TaTe3 [#11]; r2SCAN+rVV10; electric field gradient Vzz at Ta: 11.8 ×10²¹ V/m²; EFG asymmetry parameter η at the Ta site: 0.05; absolute value of the nuclear quadrupole coupling constant of tantalum: 904 MHz; frequency of the uppermost Ta NQR line: 194 MHz
Ca3Cu2P4Sn2 [#164]; r2SCAN+rVV10; Bader partial charge averaged over Ca sites: 1.43 e; Bader partial charge averaged over Cu sites: -0.09 e; Bader partial charge averaged over Sn sites: 0.65 e; Bader partial charge averaged over P sites: -1.35 e
In3RuSi2Y3 [#189]; r2SCAN meta-GGA; ωp: 2.29 eV; square root of the mean-square Fermi velocity: 3.74 ×10⁵ m/s; ρλ: 37.6 ×10⁻¹⁶ Ω m²; smallest principal plasma frequency: 2.11 eV; maximum Drude plasma frequency: 2.61 eV; ρ0λ along the best axis: 28.5 ×10⁻¹⁶ Ω m²
Ca2MnO6Sb [#2]; r2SCAN+U; specific heat at constant volume at 298 K: 0.550 J/(g K)